We ran DFT (r2SCAN) on tetragonal BeCu$_{2}$S$_{4}$Si [I$\bar{4}$2m, tetragonal] and found that its large-polaron binding energy for holes is 31 meV and its binding energy E$_{b}$ of the Frohlich electron polaron is 25 meV.
We ran DFT (r2SCAN) on beta-NaFeO2-type InLiS$_{2}$ and found that its large-polaron binding energy for holes is 77 meV and its binding energy E$_{b}$ of the Frohlich electron polaron is 38 meV.